First-principles data

hybrid DFT (HSE06) gives Ca3W2N6 (space group I4/mmm) a volume of the unit cell (22 atoms) of 296.0 Å³. DFT (r2SCAN) predicts that TaAsO4 (space group Pna2_1) has a cell volume V of 318.5 Å³, a number of formula units Z of 4 and a volume per atom of 13.27 Å³. DFT-PBE predicts that AlRe3 (space group Fm-3m) has a cell volume V (16 atoms) of 233.0 Å³. r²SCAN+U gives Fe3VO6 (space group R3) a volume of the conventional unit cell (hexagonal axes) of 304.5 Å³, a number of atoms in the cell of 30 and a volume per atom of 10.15 Å³. r²SCANh predicts that ordered MgTe0.0625Se0.5S0.4375 (space group I-42m) has a volume of the conventional unit cell of 1600 Å³ and a number of atoms in the cell of 64. HSEsol gives C11b Cr2Al (space group I4/mmm) a unit cell volume of 71.62 Å³ and a number of formula units Z of 2. vdW-DF-cx gives CaAgPO4 (space group I-4) a unit cell volume (Z = 2) of 229.6 Å³. DFT-PBEsol gives Ta3Co2Rh3 (space group Cmmm) a cell volume (16 atoms) of 226.3 Å³. SevenNet-0 (machine-learned potential) gives Fe2Ni2In (space group R-3m) a volume of the unit cell (hexagonal axes, 15 atoms) of 198.8 Å³. DFT-PBEsol gives CaYPd4Al2 (space group P-6m2) a unit cell volume (8 atoms) of 148.8 Å³ and a volume per atom of 18.60 Å³. DFT (r2SCAN) predicts that AgScMoO5 (space group P-4) has a unit-cell volume (Z = 4) of 638.1 Å³ and a volume per atom of 19.94 Å³. hybrid DFT (HSE06) predicts that calcium cyanamide (space group R-3m) has a unit cell volume (hexagonal axes, 12 atoms) of 175.2 Å³. DFT (r2SCAN) gives ThAsS (space group P4/nmm) a unit cell volume (Z = 2) of 135.7 Å³. hybrid DFT (HSE06) gives SrRu2As2 (space group I4/mmm) a unit cell volume of 194.1 Å³ and a number of atoms in the cell of 10. DFT (r2SCAN) gives HgMg3S4 (space group R3m) a cell volume (hexagonal axes) of 564.0 Å³ and a number of formula units Z of 3. DFT-PBEsol predicts that T′-La2PdO4 (space group I4/mmm) has a volume of the unit cell (14 atoms) of 203.4 Å³ and a volume per atom of 14.53 Å³. MACE-MPA-0 (machine-learned potential) predicts that Cd3ZnTe2S2 (space group Pmm2) has a conventional cell volume of 234.5 Å³ and a number of formula units Z of 1. DFT-PBEsol predicts that MgPb3Se4 (space group Pm-3m) has a cell volume of 214.7 Å³ and a number of atoms in the cell of 8. PET-OMAD-S (machine-learned potential) predicts that HgCdSTe (space group R3m) has a volume of the unit cell (hexagonal axes) of 355.3 Å³ and a number of formula units Z of 3. DFT (r2SCAN) predicts that PdAg3 (space group I4/mmm) has a unit cell volume of 265.3 Å³ and a number of atoms in the cell of 16. PET-OMat-S (machine-learned potential) gives TaCo2 (space group Fd-3m) a volume of the unit cell (24 atoms) of 303.1 Å³. r²SCAN+SOC gives Mo2Ru3Al (space group Cmmm) a cell volume V of 170.2 Å³ and a number of formula units Z of 2. r²SCAN+rVV10 predicts that Na2Sc2USe6 (space group C2/m) has a cell volume (Z = 2) of 563.0 Å³. DFT (r2SCAN) gives dichromium carbide (space group P-31m) a volume of the conventional unit cell of 93.87 Å³ and a number of formula units Z of 3.